{"formula": "KY3F10", "sg": "Fm-3m", "case": "O on F's site, site 32f at 0.39 0.39 0.39", "xc": "r2SCAN with HSE06 band edges", "spectral width of the emission at room temperature (e⁻ capture, initial q = 0) [eV]": 0.80}
{"formula": "monoclinic GeP", "case": "missing Ge atom, atomic position 4i: 0.25, 0, 0.71", "xc": "r2SCAN+rVV10 with HSE06 band edges", "remark": "further charges may be stable", "FWHM at room temperature of the luminescence from hole capture by a centre of charge -2 [eV]": 0.26}
{"formula": "orthorhombic Zn2SnO4", "sg": "Cmmm, orthorhombic", "case": "missing O atom, crystallographic position 4j, x/a = 0, y/b = 0.28, z/c = 0.5", "xc": "r2SCAN with HSE06 band edges", "remark": "further charges may be stable", "FWHM at room temperature of the luminescence from hole capture by a centre of charge 0 [eV]": 0.52}
{"formula": "rhombohedral Sr6ScAl(BO3)6", "sg": "R-3, rhombohedral", "case": "missing B atom", "xc": "r2SCAN with HSE06 band edges", "spectral width of the emission at room temperature (e⁻ capture, initial q = -2) [eV]": 0.73}
{"formula": "Ba2Si5N8", "sg": "Pmn21", "case": "Si vacancy, site 2a at 0 0.6 0.47", "xc": "r2SCAN with HSE06 band edges", "remark": "further charges may be stable", "spectral width of the emission at room temperature (e⁻ capture, initial q = -1) [eV]": 0.77}
{"formula": "ferroelectric LiNbO3", "sg": "R3c", "case": "O vacancy", "xc": "DD-RSH-CAM", "remark": "further charges may be stable", "FWHM at room temperature of the luminescence from hole capture by a centre of charge +1 [eV]": 0.76}
{"formula": "tetragonal CuZn2GaS4", "sg": "I-42m, tetragonal", "case": "N replacing S", "xc": "r2SCAN with HSE06 band edges", "remark": "further charges may be stable", "spectral width of the emission at room temperature (e⁻ capture, initial q = 0) [eV]": 0.27}
{"formula": "tetragonal Sr2GaTaO6", "sg": "I4/m, tetragonal", "case": "La replacing Sr", "xc": "r2SCAN with HSE06 band edges", "remark": "further charges may be stable", "FWHM at room temperature of the luminescence from hole capture by a centre of charge 0 [eV]": 0.66}
{"formula": "monoclinic GaAl7N8", "sg": "Cm, monoclinic", "case": "Er replacing Ga", "xc": "r2SCAN with HSE06 band edges", "spectral width of the emission at room temperature (e⁻ capture, initial q = +1) [eV]": 0.53}
{"formula": "tetragonal InAlSb2", "sg": "P-4m2, tetragonal", "case": "Si replacing Al", "xc": "r2SCAN+rVV10 with HSE06 band edges", "FWHM at room temperature of the luminescence from hole capture by a centre of charge 0 [eV]": 0.19}
{"formula": "ZnSeO3", "sg": "Pnma", "case": "S on O's site, site 8d at 0.19 0.08 0.37", "xc": "r2SCAN with HSE06 band edges", "remark": "further charges may be stable", "spectral width of the emission at room temperature (e⁻ capture, initial q = +2) [eV]": 0.87}
{"formula": "Ca3AsCl3", "sg": "Pm-3m", "case": "C on As's site", "xc": "r2SCAN+rVV10 with HSE06 band edges", "spectral width of the emission at room temperature (e⁻ capture, initial q = 0) [eV]": 0.46}
{"formula": "K2NiF4-type Ca2GeO4", "sg": "I4/mmm", "case": "Al on Ge's site", "xc": "r2SCAN with HSE06 band edges", "remark": "further charges may be stable", "spectral width of the emission at room temperature (e⁻ capture, initial q = 0) [eV]": 0.68}
{"formula": "tetragonal AgCd2GaSe4", "sg": "I-42m, tetragonal", "case": "missing Ga atom", "xc": "r2SCAN+rVV10 with HSE06 band edges", "remark": "further charges may be stable", "FWHM at room temperature of the luminescence from hole capture by a centre of charge -1 [eV]": 0.35}
{"formula": "monoclinic Cu2CdGeTe2Se2", "sg": "C2, monoclinic", "case": "vanadium replacing Cu", "xc": "r2SCAN+rVV10 with HSE06 band edges", "remark": "further charges may be stable", "spectral width of the emission at room temperature (e⁻ capture, initial q = +2) [eV]": 0.23}
{"formula": "hexagonal Mg2Ti3O8", "sg": "P63mc, hexagonal", "case": "Cl replacing O, Wyckoff site 6c, atomic coordinates 0.16, 0.84, 0.27", "xc": "r2SCAN with HSE06 band edges", "remark": "further charges may be stable", "FWHM at room temperature of the luminescence from hole capture by a centre of charge 0 [eV]": 0.58}
{"formula": "rhombohedral BaTiO3", "sg": "R3m, rhombohedral", "case": "interstitial O", "xc": "r2SCAN with HSE06 band edges", "remark": "further charges may be stable", "spectral width of the emission at room temperature (e⁻ capture, initial q = +1) [eV]": 0.67}
{"formula": "monoclinic Ba6Sc2Al4O15", "sg": "P2/c, monoclinic", "case": "N replacing O, 2e (0, 0.72, 0.25)", "xc": "r2SCAN with HSE06 band edges", "remark": "further charges may be stable", "spectral width of the emission at room temperature (e⁻ capture, initial q = 0) [eV]": 0.65}
{"formula": "Sr4Ta2O9", "sg": "P63/m", "case": "interstitial Sr", "xc": "r2SCAN with HSE06 band edges", "remark": "further charges may be stable", "FWHM at room temperature of the luminescence from hole capture by a centre of charge +1 [eV]": 0.68}
{"formula": "zincospiroffite (Zn2Te3O8)", "case": "Li replacing Zn", "xc": "r2SCAN with HSE06 band edges", "remark": "further charges may be stable", "spectral width of the emission at room temperature (e⁻ capture, initial q = 0) [eV]": 0.62}